First-principles data

K-Cd-Pb compound K$_2$CdPb (Cmcm), at T = 300 K by r2SCAN meta-GGA -> heat-carrier mean free path (median) 17 nm, median velocity of the phonons responsible for heat conduction 1.2 km s⁻¹, κ-weighted median phonon relaxation time 11 ps
NiAs-type AlP (P63/mmc), at 600 K by r2SCAN meta-GGA -> heat-carrier mean free path (median) 3.7 nm, median velocity of the phonons responsible for heat conduction 4.1 km s⁻¹, κ-weighted median phonon relaxation time 0.87 ps
Pt2Si (I4/mmm), at 600 K by r2SCAN meta-GGA -> heat-carrier mean free path (median) 13 nm, median velocity of the phonons responsible for heat conduction 2.1 km s⁻¹, κ-weighted median phonon relaxation time 5.5 ps
NiUO4 (Imma), at 600 K by r²SCAN+U -> heat-carrier mean free path (median) 7.9 nm, median velocity of the phonons responsible for heat conduction 2.7 km s⁻¹, κ-weighted median phonon relaxation time 2.9 ps
titanium vanadium nitride (Ti$_3$VN$_4$) (Pm$\bar{3}$m), at T = 300 K by r2SCAN meta-GGA -> heat-carrier mean free path (median) 290 nm, median velocity of the phonons responsible for heat conduction 5.1 km s⁻¹, κ-weighted median phonon relaxation time 51 ps
langasite-type Sr$_3$Ga$_3$TaSi$_2$O$_{14}$, at T = 600 K by r2SCAN meta-GGA -> heat-carrier mean free path (median) 5.2 nm, median velocity of the phonons responsible for heat conduction 2.4 km s⁻¹, κ-weighted median phonon relaxation time 2.1 ps
calcium ruthenium oxide (Ca$_2$Ru$_2$O$_7$) (Ima2), at T = 300 K by r2SCAN meta-GGA -> heat-carrier mean free path (median) 24 nm, median velocity of the phonons responsible for heat conduction 3.4 km s⁻¹, κ-weighted median phonon relaxation time 5.7 ps
Ti$_4$C$_3$N (Pm$\bar{3}$m), at T = 600 K by r2SCAN meta-GGA -> heat-carrier mean free path (median) 28 nm, median velocity of the phonons responsible for heat conduction 5.3 km s⁻¹, κ-weighted median phonon relaxation time 4.9 ps
Sr$_6$Te$_3$SeS$_2$ (C2/m), at T = 300 K by r²SCAN+rVV10 -> heat-carrier mean free path (median) 37 nm, median velocity of the phonons responsible for heat conduction 2.0 km s⁻¹, κ-weighted median phonon relaxation time 16 ps
Gd₃ZnAlS₇ (P6₃), T = 300 K by r2SCAN meta-GGA -> heat-carrier mean free path (median) 26 nm, median velocity of the phonons responsible for heat conduction 2.0 km s⁻¹, κ-weighted median phonon relaxation time 12 ps
BaSeS$_2$ (P$\bar{4}$2$_1$m), at T = 300 K by r²SCAN+rVV10 -> heat-carrier mean free path (median) 30 nm, median velocity of the phonons responsible for heat conduction 2.2 km s⁻¹, κ-weighted median phonon relaxation time 11 ps
barium strontium sulfide (Ba$_3$SrS$_4$) (Cmmm), at T = 600 K by r²SCAN+rVV10 -> heat-carrier mean free path (median) 46 nm, median velocity of the phonons responsible for heat conduction 2.1 km s⁻¹, κ-weighted median phonon relaxation time 16 ps
Mn3Nb6O11 (P-3m1), at 600 K by r²SCAN+U -> heat-carrier mean free path (median) 42 nm, median velocity of the phonons responsible for heat conduction 3.5 km s⁻¹, κ-weighted median phonon relaxation time 10 ps
barium tin antimonide (Ba$_4$SnSb$_4$) (P4$_2$/nmc), at T = 600 K by r²SCAN+rVV10 -> heat-carrier mean free path (median) 13 nm, median velocity of the phonons responsible for heat conduction 1.5 km s⁻¹, κ-weighted median phonon relaxation time 7.1 ps
K$_2$Zr(IO$_3$)$_6$ (R$\bar{3}$), at T = 600 K by r2SCAN meta-GGA -> heat-carrier mean free path (median) 4.6 nm, median velocity of the phonons responsible for heat conduction 1.9 km s⁻¹, κ-weighted median phonon relaxation time 2.1 ps
cesium palladium chloride (Cs$_2$PdCl$_4$) (P4/mmm), at T = 300 K by r²SCAN+rVV10 -> heat-carrier mean free path (median) 14 nm, median velocity of the phonons responsible for heat conduction 1.4 km s⁻¹, κ-weighted median phonon relaxation time 8.5 ps
tantalum cobalt aluminum antimonide (Ta$_2$Co$_2$AlSb) (I$\bar{4}$2d), at T = 300 K by r2SCAN meta-GGA -> heat-carrier mean free path (median) 110 nm, median velocity of the phonons responsible for heat conduction 3.0 km s⁻¹, κ-weighted median phonon relaxation time 33 ps
ThOS (P4/nmm), at T = 300 K by r2SCAN meta-GGA -> heat-carrier mean free path (median) 42 nm, median velocity of the phonons responsible for heat conduction 2.6 km s⁻¹, κ-weighted median phonon relaxation time 17 ps
GdBi2O4Br (P4/mmm), at 600 K by r2SCAN meta-GGA -> heat-carrier mean free path (median) 16 nm, median velocity of the phonons responsible for heat conduction 2.1 km s⁻¹, κ-weighted median phonon relaxation time 7.1 ps
potassium magnesium tin telluride (K$_2$MgSnTe$_4$) (I$\bar{4}$2m), at T = 300 K by r²SCAN+rVV10 -> heat-carrier mean free path (median) 21 nm, median velocity of the phonons responsible for heat conduction 1.6 km s⁻¹, κ-weighted median phonon relaxation time 12 ps
SrCuScS3 (Cmcm), at 300 K by r2SCAN meta-GGA -> heat-carrier mean free path (median) 14 nm, median velocity of the phonons responsible for heat conduction 2.8 km s⁻¹, κ-weighted median phonon relaxation time 6.0 ps
Ba2GaSnAs (P21/m), at 300 K by r²SCAN+rVV10 -> heat-carrier mean free path (median) 25 nm, median velocity of the phonons responsible for heat conduction 1.6 km s⁻¹, κ-weighted median phonon relaxation time 14 ps
cobalt gallium sulfide (CoGa$_2$S$_4$) (I$\bar{4}$2m), at T = 600 K by r2SCAN meta-GGA -> heat-carrier mean free path (median) 67 nm, median velocity of the phonons responsible for heat conduction 2.7 km s⁻¹, κ-weighted median phonon relaxation time 18 ps
BaSr$_2$(PO$_4$)$_2$ (R$\bar{3}$m), at T = 300 K by r2SCAN meta-GGA -> heat-carrier mean free path (median) 11 nm, median velocity of the phonons responsible for heat conduction 2.8 km s⁻¹, κ-weighted median phonon relaxation time 3.3 ps